Calculated properties

NiRuHf2 (P4/mmm) was studied in PBEsol, where its unit cell volume equals 64.31 Å³, its number of formula units Z equals 1 and its volume per atom equals 16.08 Å³.
Within HSE06, ZnCaCs2As2 (P-4m2) is found to have a volume of the conventional unit cell (Z = 1) of 197.3 Å³ and a volume per atom of 32.89 Å³.
Within PET-MAD-S 1.6 (machine-learned potential), Rb3BAs2 (C2/c) is found to have a unit cell volume (Z = 4) of 832.2 Å³.
Within PBE, FeBaCO2 (P4/mmm) is found to have a volume of the conventional unit cell of 65.20 Å³ and a number of atoms in the cell of 5.
Ca2SrP2 (P-3m1) was studied in r2SCAN, where its volume of the conventional unit cell equals 143.2 Å³ and its number of formula units Z equals 1.
Within OFR2, V4WZr (F-43m) is found to have a unit cell volume (24 atoms) of 359.4 Å³.
Within WC, L10 PdFe (P4/mmm) is found to have a volume of the conventional unit cell (2 atoms) of 26.67 Å³.
VNb2HfO8 (Cmmm) was studied in PBEsol, where its unit-cell volume (Z = 2) equals 273.4 Å³.
tetragonal GeP was studied in SOGGA, where its conventional cell volume equals 68.53 Å³, its number of formula units Z equals 2 and its volume per atom equals 17.13 Å³.
Within LDA, MgTe (F-43m) is found to have a conventional cell volume (8 atoms) of 260.0 Å³ and a volume per atom of 32.50 Å³.
Within r2SCAN, Al5P2BiSb2 (R3m) is found to have a cell volume (hexagonal axes, 30 atoms) of 783.9 Å³.
MgPd2Zr (P6_3/mmc) was studied in r2SCAN, where its unit-cell volume (Z = 2) equals 142.9 Å³ and its volume per atom equals 17.87 Å³.